Calculated properties

## NaCu4(AsO4)3 (C2/c)
r2SCAN+U results
O 2p orbital occupancy per atom: 5.1
oxygen 2p band centre (filled states only, valence band top at zero): -2.87 eV

## TiO2 (I4/mmm)
r2SCAN results
Ti 3d orbital occupancy per atom: 2.0
titanium 3d band centre (filled states only, valence band top at zero): -3.24 eV
O 2p orbital occupancy per atom: 4.9
oxygen 2p band centre (filled states only, valence band top at zero): -2.48 eV

## Gd2AlGe6 (C2/m)
r2SCAN results
Ge 4s orbital occupancy per atom: 1.3
centre of gravity of the occupied Ge 4s states with respect to the Fermi energy: -8.98 eV
Ge 4p orbital occupancy per atom: 2.7
centre of gravity of the occupied Ge 4p states with respect to the Fermi energy: -3.62 eV

## CaRh2PdC (P4/mmm)
r2SCAN results
Rh 4d orbital occupancy per atom: 8.3
centre of gravity of the occupied Rh 4d states with respect to the Fermi energy: -2.39 eV
Pd 4d orbital occupancy per atom: 9.2
centre of gravity of the occupied Pd 4d states with respect to the Fermi energy: -3.24 eV
C 2p orbital occupancy per atom: 3.2
centre of gravity of the occupied C 2p states with respect to the Fermi energy: -5.35 eV

## SrZnSbF (P4/nmm)
r2SCAN results
F 2p orbital occupancy per atom: 5.8
fluorine 2p band centre (filled states only, valence band top at zero): -6.62 eV

## Heusler Fe2VGe
r2SCAN results
Ge 4p orbital occupancy per atom: 3.3
centre of gravity of the occupied Ge 4p states with respect to the Fermi energy: -4.86 eV

## Ca3Mg2Al9 (Immm)
r2SCAN results
Al 3p orbital occupancy per atom: 2.6
centre of gravity of the occupied Al 3p states with respect to the Fermi energy: -2.89 eV

## LiTl5Br6 (C2/m)
r2SCAN+rVV10 results
Tl 6s orbital occupancy per atom: 1.9
thallium 6s band centre (filled states only, valence band top at zero): -3.70 eV
Tl 6p orbital occupancy per atom: 0.8
Br 4p orbital occupancy per atom: 5.4
bromine 4p band centre (filled states only, valence band top at zero): -1.80 eV

## NiGa2Al6 (P-62m)
r2SCAN results
Ni 3d orbital occupancy per atom: 8.9
centre of gravity of the occupied Ni 3d states with respect to the Fermi energy: -2.86 eV
Ga 4s orbital occupancy per atom: 1.0
centre of gravity of the occupied Ga 4s states with respect to the Fermi energy: -6.59 eV
Ga 4p orbital occupancy per atom: 2.4
centre of gravity of the occupied Ga 4p states with respect to the Fermi energy: -3.64 eV

## AuSb2O6 (P42/mnm)
r2SCAN results
Au 5d orbital occupancy per atom: 9.2
centre of gravity of the occupied Au 5d states with respect to the Fermi energy: -3.17 eV
Sb 5s orbital occupancy per atom: 0.7
centre of gravity of the occupied Sb 5s states with respect to the Fermi energy: -9.97 eV
Sb 5p orbital occupancy per atom: 1.1
centre of gravity of the occupied Sb 5p states with respect to the Fermi energy: -6.59 eV

## RaMnSbF (P4/nmm)
r2SCAN+rVV10 results
F 2p orbital occupancy per atom: 5.8
fluorine 2p band centre (filled states only, valence band top at zero): -5.61 eV

## Pu2Au3Al4Si2 (Cmmm)
r2SCAN results
Al 3p orbital occupancy per atom: 2.2
centre of gravity of the occupied Al 3p states with respect to the Fermi energy: -3.74 eV
Si 3p orbital occupancy per atom: 2.7
centre of gravity of the occupied Si 3p states with respect to the Fermi energy: -3.38 eV

## K3CeSn2Se6 (C2/m)
r2SCAN+rVV10 results
K 3p orbital occupancy per atom: 6.0
centre of gravity of the occupied K 3p states with respect to the Fermi energy: -14.02 eV
Ce 5d orbital occupancy per atom: 2.1
Ce 4f orbital occupancy per atom: 1.0
centre of gravity of the occupied Ce 4f states with respect to the Fermi energy: -1.12 eV
Sn 5s orbital occupancy per atom: 1.7

## LaMnRhSi2 (I-4m2)
r2SCAN results
La 5d orbital occupancy per atom: 2.3
centre of gravity of the occupied La 5d states with respect to the Fermi energy: -2.78 eV
La 4f orbital occupancy per atom: 0.2
centre of gravity of the occupied La 4f states with respect to the Fermi energy: -2.13 eV
Mn 3d orbital occupancy per atom: 5.6
centre of gravity of the occupied Mn 3d states with respect to the Fermi energy: -2.98 eV

## Pd3Au4Bi (Immm)
r2SCAN results
Bi 6p orbital occupancy per atom: 3.1
centre of gravity of the occupied Bi 6p states with respect to the Fermi energy: -4.28 eV

## LiPbAcTe3 (P21/m)
r2SCAN+rVV10 results
Pb 6s orbital occupancy per atom: 1.9
lead 6s band centre (filled states only, valence band top at zero): -7.24 eV
Pb 6p orbital occupancy per atom: 1.7
Ac 6d orbital occupancy per atom: 1.9
Ac 5f orbital occupancy per atom: 0.5
actinium 5f band centre (filled states only, valence band top at zero): -2.69 eV

## CaIrAl6 (P4/mmm)
r2SCAN results
Ir 5d orbital occupancy per atom: 8.3
centre of gravity of the occupied Ir 5d states with respect to the Fermi energy: -3.20 eV
Al 3p orbital occupancy per atom: 2.3
centre of gravity of the occupied Al 3p states with respect to the Fermi energy: -3.21 eV

## Y4GeS3 (I4/mmm)
r2SCAN results
Y 4d orbital occupancy per atom: 2.1
Ge 4s orbital occupancy per atom: 1.3
centre of gravity of the occupied Ge 4s states with respect to the Fermi energy: -8.80 eV
Ge 4p orbital occupancy per atom: 3.2
centre of gravity of the occupied Ge 4p states with respect to the Fermi energy: -2.26 eV
S 3p orbital occupancy per atom: 4.7

## Ti8MoBi2 (C2/m)
r2SCAN results
Bi 6p orbital occupancy per atom: 3.8
centre of gravity of the occupied Bi 6p states with respect to the Fermi energy: -3.87 eV

## BaScS2F (P4/mmm)
r2SCAN results
F 2p orbital occupancy per atom: 5.6
fluorine 2p band centre (filled states only, valence band top at zero): -5.61 eV

## Y6Au5 (Immm)
r2SCAN results
Y 4d orbital occupancy per atom: 2.1
centre of gravity of the occupied Y 4d states with respect to the Fermi energy: -2.37 eV
Au 5d orbital occupancy per atom: 9.6
centre of gravity of the occupied Au 5d states with respect to the Fermi energy: -5.14 eV

## Sr4Zn2Ga (R-3m)
r2SCAN results
Zn 3d orbital occupancy per atom: 10
centre of gravity of the occupied Zn 3d states with respect to the Fermi energy: -7.36 eV
Ga 4s orbital occupancy per atom: 1.7
centre of gravity of the occupied Ga 4s states with respect to the Fermi energy: -5.63 eV
Ga 4p orbital occupancy per atom: 3.4
centre of gravity of the occupied Ga 4p states with respect to the Fermi energy: -1.07 eV

## C20H18N4O12S2 (P-1)
r2SCAN+rVV10 results
N 2p orbital occupancy per atom: 3.5
nitrogen 2p band centre (filled states only, valence band top at zero): -6.86 eV
S 3p orbital occupancy per atom: 1.5
sulfur 3p band centre (filled states only, valence band top at zero): -6.99 eV

## Y2NiCu (P21/m)
r2SCAN results
Y 4d orbital occupancy per atom: 2.2
centre of gravity of the occupied Y 4d states with respect to the Fermi energy: -1.92 eV
Ni 3d orbital occupancy per atom: 8.9
centre of gravity of the occupied Ni 3d states with respect to the Fermi energy: -1.78 eV
Cu 3d orbital occupancy per atom: 9.7
centre of gravity of the occupied Cu 3d states with respect to the Fermi energy: -3.46 eV

## Co2Zn (I4/mmm)
r2SCAN results
Co 3d orbital occupancy per atom: 7.8
centre of gravity of the occupied Co 3d states with respect to the Fermi energy: -2.91 eV
Zn 3d orbital occupancy per atom: 10
centre of gravity of the occupied Zn 3d states with respect to the Fermi energy: -7.59 eV

## Ti11Co4Ga9 (Cmmm)
r2SCAN results
Ga 4p orbital occupancy per atom: 2.5
centre of gravity of the occupied Ga 4p states with respect to the Fermi energy: -3.25 eV

## HfTi2Al (Cmcm)
r2SCAN results
Hf 5d orbital occupancy per atom: 3.2
centre of gravity of the occupied Hf 5d states with respect to the Fermi energy: -1.61 eV
Ti 3d orbital occupancy per atom: 2.9
centre of gravity of the occupied Ti 3d states with respect to the Fermi energy: -1.20 eV
Al 3p orbital occupancy per atom: 2.5
centre of gravity of the occupied Al 3p states with respect to the Fermi energy: -2.42 eV

## Mg5AgAu3 (P63/mcm)
r2SCAN results
Ag 4d orbital occupancy per atom: 9.9
centre of gravity of the occupied Ag 4d states with respect to the Fermi energy: -5.17 eV
Au 5d orbital occupancy per atom: 9.8
centre of gravity of the occupied Au 5d states with respect to the Fermi energy: -5.02 eV

## ScCoRuIn (F-43m)
r2SCAN results
Sc 3d orbital occupancy per atom: 1.8
centre of gravity of the occupied Sc 3d states with respect to the Fermi energy: -1.87 eV
Co 3d orbital occupancy per atom: 7.8
centre of gravity of the occupied Co 3d states with respect to the Fermi energy: -1.60 eV
Ru 4d orbital occupancy per atom: 7.6
centre of gravity of the occupied Ru 4d states with respect to the Fermi energy: -1.54 eV

## Sr4Cu2WMoO12 (P4/m)
r2SCAN+U results
O 2p orbital occupancy per atom: 5.1
oxygen 2p band centre (filled states only, valence band top at zero): -2.59 eV

## Ba2PtBi2 (C2/m)
r2SCAN+rVV10 results
Ba 5p orbital occupancy per atom: 6.0
centre of gravity of the occupied Ba 5p states with respect to the Fermi energy: -13.75 eV
Pt 5d orbital occupancy per atom: 9.2
centre of gravity of the occupied Pt 5d states with respect to the Fermi energy: -2.84 eV
Bi 6s orbital occupancy per atom: 1.8
centre of gravity of the occupied Bi 6s states with respect to the Fermi energy: -10.60 eV

## ZnSbF5 (Cc)
r2SCAN results
Zn 3d orbital occupancy per atom: 9.9
zinc 3d band centre (filled states only, valence band top at zero): -4.06 eV
Sb 5s orbital occupancy per atom: 1.6
antimony 5s band centre (filled states only, valence band top at zero): -5.05 eV
Sb 5p orbital occupancy per atom: 1.1
antimony 5p band centre (filled states only, valence band top at zero): -3.91 eV